First-principles data

Q: What does r²SCAN give for rhombohedral Ba3W2O9 [R-3c, No. 167]?
A: The phononic thermal conductivity κph parallel to the crystallographic a axis at 300 K from the BTE at the r2SCAN level is 1.39 W m-1 K-1, the lattice thermal conductivity along the b axis at 300 K (BTE, r2SCAN) is 1.39 W m-1 K-1, the phonon thermal conductivity along the c axis at 300 K from r2SCAN Boltzmann transport calculations is 1.64 W m-1 K-1, the phonon mean free path at 50% cumulative lattice thermal conductivity at 300 K (BTE, r2SCAN) is 7.0 nm, the isotope-pure κph at T = 300 K, averaged over directions (BTE, r2SCAN) is 1.47 W m-1 K-1 and the 4ph scattering rate Γ_4ph normalised by the total rate for heat-carrying modes at 300 K (BTE with r2SCAN force constants) is 13.3 %.

Q: What does r²SCAN give for tetragonal MgGa2GeN4 [I-42m, No. 121]?
A: The phononic thermal conductivity κph parallel to the crystallographic a axis at 300 K from the BTE at the r2SCAN level is 89.07 W m-1 K-1, the lattice thermal conductivity along the b axis at 300 K (BTE, r2SCAN) is 89.07 W m-1 K-1, the phonon thermal conductivity along the c axis at 300 K from r2SCAN Boltzmann transport calculations is 89.56 W m-1 K-1, the phonon mean free path at 50% cumulative lattice thermal conductivity at 300 K (BTE, r2SCAN) is 315.2 nm, the isotope-pure κph at T = 300 K, averaged over directions (BTE, r2SCAN) is 97.09 W m-1 K-1 and the 4ph scattering rate Γ_4ph normalised by the total rate for heat-carrying modes at 300 K (BTE with r2SCAN force constants) is 2.3 %.

Task: estimate the r²SCAN result for orthorhombic ZnPt2O5 [Pmn2_1, No. 31].
Answer: phononic thermal conductivity κph parallel to the crystallographic a axis at 300 K from the BTE at the r2SCAN level 60.08 W m-1 K-1, lattice thermal conductivity along the b axis at 300 K (BTE, r2SCAN) 11.28 W m-1 K-1, phonon thermal conductivity along the c axis at 300 K from r2SCAN Boltzmann transport calculations 25.15 W m-1 K-1, phonon mean free path at 50% cumulative lattice thermal conductivity at 300 K (BTE, r2SCAN) 72.2 nm, isotope-pure κph at T = 300 K, averaged over directions (BTE, r2SCAN) 33.85 W m-1 K-1 and 4ph scattering rate Γ_4ph normalised by the total rate for heat-carrying modes at 300 K (BTE with r2SCAN force constants) 8.4 %

Task: estimate the r2SCAN+rVV10 result for normal spinel MgIn2S4.
Answer: phononic thermal conductivity κph parallel to the crystallographic a axis at 300 K from the BTE at the r2SCAN level 7.02 W m-1 K-1, lattice thermal conductivity along the b axis at 300 K (BTE, r2SCAN) 7.02 W m-1 K-1, phonon thermal conductivity along the c axis at 300 K from r2SCAN Boltzmann transport calculations 7.02 W m-1 K-1, phonon mean free path at 50% cumulative lattice thermal conductivity at 300 K (BTE, r2SCAN) 140.0 nm, isotope-pure κph at T = 300 K, averaged over directions (BTE, r2SCAN) 7.04 W m-1 K-1 and 4ph scattering rate Γ_4ph normalised by the total rate for heat-carrying modes at 300 K (BTE with r2SCAN force constants) 8.3 %

Q: What does r2SCAN+rVV10 give for layered hexagonal MgMoN2?
A: The phononic thermal conductivity κph parallel to the crystallographic a axis at 300 K from the BTE at the r2SCAN level is 70.90 W m-1 K-1, the lattice thermal conductivity along the b axis at 300 K (BTE, r2SCAN) is 70.90 W m-1 K-1, the phonon thermal conductivity along the c axis at 300 K from r2SCAN Boltzmann transport calculations is 32.18 W m-1 K-1, the phonon mean free path at 50% cumulative lattice thermal conductivity at 300 K (BTE, r2SCAN) is 89.6 nm, the isotope-pure κph at T = 300 K, averaged over directions (BTE, r2SCAN) is 71.57 W m-1 K-1 and the 4ph scattering rate Γ_4ph normalised by the total rate for heat-carrying modes at 300 K (BTE with r2SCAN force constants) is 1.6 %.

Q: What does r²SCAN give for wurtzite ZnTe [P63mc]?
A: The phononic thermal conductivity κph parallel to the crystallographic a axis at 300 K from the BTE at the r2SCAN level is 15.67 W m-1 K-1, the lattice thermal conductivity along the b axis at 300 K (BTE, r2SCAN) is 15.67 W m-1 K-1, the phonon thermal conductivity along the c axis at 300 K from r2SCAN Boltzmann transport calculations is 16.20 W m-1 K-1, the phonon mean free path at 50% cumulative lattice thermal conductivity at 300 K (BTE, r2SCAN) is 286.2 nm, the isotope-pure κph at T = 300 K, averaged over directions (BTE, r2SCAN) is 16.42 W m-1 K-1 and the 4ph scattering rate Γ_4ph normalised by the total rate for heat-carrying modes at 300 K (BTE with r2SCAN force constants) is 19.0 %.
Measurements on ZnTe (cubic, F-43m) find a thermal conductivity of 0.18 W/(cm K) (300 K).

Task: estimate the r²SCAN result for monoclinic Na2ZnGeO4 [Pc, No. 7].
Answer: phononic thermal conductivity κph parallel to the crystallographic a axis at 300 K from the BTE at the r2SCAN level 6.72 W m-1 K-1, lattice thermal conductivity along the b axis at 300 K (BTE, r2SCAN) 5.07 W m-1 K-1, phonon thermal conductivity along the c axis at 300 K from r2SCAN Boltzmann transport calculations 7.34 W m-1 K-1, phonon mean free path at 50% cumulative lattice thermal conductivity at 300 K (BTE, r2SCAN) 57.4 nm, isotope-pure κph at T = 300 K, averaged over directions (BTE, r2SCAN) 6.53 W m-1 K-1 and 4ph scattering rate Γ_4ph normalised by the total rate for heat-carrying modes at 300 K (BTE with r2SCAN force constants) 8.8 %

Task: estimate the r²SCAN result for rhombohedral LaBiO3 [R3c, No. 161].
Answer: phononic thermal conductivity κph parallel to the crystallographic a axis at 300 K from the BTE at the r2SCAN level 2.70 W m-1 K-1, lattice thermal conductivity along the b axis at 300 K (BTE, r2SCAN) 2.70 W m-1 K-1, phonon thermal conductivity along the c axis at 300 K from r2SCAN Boltzmann transport calculations 2.36 W m-1 K-1, phonon mean free path at 50% cumulative lattice thermal conductivity at 300 K (BTE, r2SCAN) 17.2 nm, isotope-pure κph at T = 300 K, averaged over directions (BTE, r2SCAN) 2.59 W m-1 K-1 and 4ph scattering rate Γ_4ph normalised by the total rate for heat-carrying modes at 300 K (BTE with r2SCAN force constants) 9.5 %

Q: What does r2SCAN+rVV10 give for AgZn2GaSe4 [Cm]?
A: The phononic thermal conductivity κph parallel to the crystallographic a axis at 300 K from the BTE at the r2SCAN level is 1.27 W m-1 K-1, the lattice thermal conductivity along the b axis at 300 K (BTE, r2SCAN) is 1.74 W m-1 K-1, the phonon thermal conductivity along the c axis at 300 K from r2SCAN Boltzmann transport calculations is 1.20 W m-1 K-1, the phonon mean free path at 50% cumulative lattice thermal conductivity at 300 K (BTE, r2SCAN) is 7.8 nm, the isotope-pure κph at T = 300 K, averaged over directions (BTE, r2SCAN) is 1.41 W m-1 K-1 and the 4ph scattering rate Γ_4ph normalised by the total rate for heat-carrying modes at 300 K (BTE with r2SCAN force constants) is 26.0 %.